1. Rb2Si4O9 (space group P63/m): r²SCAN elastic constant (C11) 185 GPa, elastic constant (C12) 29.1 GPa, elastic constant (C13) 57.9 GPa, elastic constant (C33) 279 GPa, elastic constant (C44) 58.9 GPa
2. (010) Cd2OS surface (space group Cm), 9.7 Å film: r²SCAN surface energy 0.56 J/m²
3. La8As3Te4S (space group R-3m): r2SCAN+rVV10 states at Fermi level with spin-orbit coupling 0.40 per eV per atom
4. BixSb1−xO2 (x = 0.25) (space group C2/c), random solid solution: r²SCAN mean nearest neighbour distances (Bi–O) 2.16 Å, mean nearest neighbour distances (Sb–O) 2.04 Å
5. Nb3AsTe3 (space group P63/m): r²SCAN states at the Fermi level 0.35 per eV per atom
6. LaI2Cl (space group I4/m): r²SCAN energy of formation -2.11 eV per atom
7. Ti4FeZn3 (space group P4/mmm): r²SCAN field gradient Vzz (Fe) -0.20 ×10²¹ V/m², field gradient's asymmetry (Fe) 0.00
8. ZrTi2Pd9 (space group P4/mmm): r²SCAN absorption of a small sphere in water (400 to 700 nm) 8.2 μm²/μm³, absorption of a small sphere in water (700 to 1350 nm) 1.8 μm²/μm³
9. Eu2CrSnO6 (space group Fm-3m): HSE calculated band gap 0.00 eV
10. Sr3MgGe2O8 (space group P-3m1): r²SCAN gap slope with pressure 45.8 meV/GPa, calculated gap slope with log volume -4.60 eV, calculated least direct gap slope with log volume -4.60 eV, hydrostatic bulk modulus 101 GPa
11. Ti3Fe2Ni (space group P4/mmm): r²SCAN mean interband ε2 from 800 to 2500 nm 27
12. (100) La3Ag surface (space group P4/mmm), terminated by LaAg over 2 La: r²SCAN work function 3.06 eV
13. K2CuGeBr5 (space group Cmc21): r2SCAN+rVV10 electrons per atom (filled shells, K 3p) 6.0, band centre from the valence band top (filled shells, K 3p) -13.93 eV, electrons per atom (filled shells, Cu 3d) 9.9, band centre from the valence band top (filled shells, Cu 3d) -0.94 eV, electrons per atom (filled shells, Ge 4s) 2.0, band centre from the valence band top (filled shells, Ge 4s) -7.51 eV
14. Pt2ZrAl (space group P63/mmc): r²SCAN energy of formation -1.24 eV per atom
15. CaRu3B2 (space group P6/mmm): r²SCAN mean spins with what they induce (Ru) 0.55 μB
16. BaSr2In3, (101) film, about 8 Å thick ({310} on the underlying cubic axes), with Al for the outermost In: GGA-PBEsol work function 2.96 eV
17. C12H7CuF5N (space group P-1): HSE calculated band gap 3.27 eV
18. ErVO4 (space group I41/amd), electrons: r2SCAN + spin-orbit coupling Seebeck coefficient at 600 K (doping 1e+18 per cm³) -608 μV/K, Seebeck coefficient at 600 K (doping 1e+19 per cm³) -411 μV/K, Seebeck coefficient at 600 K (doping 1e+20 per cm³) -220 μV/K, Seebeck coefficient at 600 K (doping 1e+21 per cm³) -74 μV/K
19. cation-ordered rock-salt Li3NbO4, Er substituting for Li (ErLi): r2SCAN with HSE06 band edges (remark: further charges may be stable) zero phonon line (hole capture at charge +1) 4.26 eV, relaxation energy (hole capture at charge +1) 1.14 eV, mean phonon energy (hole capture at charge +1) 71 meV, lower bound on the Huang Rhys factor (hole capture at charge +1) 16.0, classical barrier to nonradiative capture (hole capture at charge +1) 2.12 eV, emission peak if radiative (hole capture at charge +1) 3.11 eV
20. P213 FeSi(100) on Ima2 Ba2In2O5(100): r2SCAN+rVV10 with HSE06 band edges valence offset (film less substrate) -0.19 eV, conduction offset (film less substrate) -0.91 eV
21. KPdInCl6 (space group P312): r2SCAN+rVV10 electron mass (in the ab plane) 18 m_e, electron mass (along c) 11 m_e
22. RbLa2NbO6 (space group C2/m): r²SCAN highest phonon frequency 828 cm-1, highest longitudinal phonon frequency at gamma 828 cm-1, mean phonon frequency 297 cm-1, Debye temperature of the mean phonon frequency 570 K, widest phonon gap 49 cm-1, zero point energy 55.2 meV/atom
23. MgSnN2 (space group I-42d), C substituting for N (CN): HSE transition level above valence band (+1/0) 0.44 eV, transition level below conduction band (+1/0) 1.74 eV, transition level above valence band (0/-1) 1.70 eV, transition level below conduction band (0/-1) 0.48 eV
24. ordered CdTe0.2S0.8 (space group R3m): r2SCAN+rVV10 shear modulus 15.3 GPa, Young's modulus 42.1 GPa, Poisson ratio 0.38, density 5.08 g/cm³, hydrostatic bulk modulus 57.2 GPa, universal anisotropy index 1.5